Calculated properties

1. Cr₂MoVN₄ [P3m1, no. 156], ordered, space group P3m1, 4% unlike pairs: WC (remark: doubtful: it includes the strain energy of another functional's geometry) relative energy taking the P6̄m2 atomic ordering with 18% unlike-species pairs as zero 9.404 meV/atom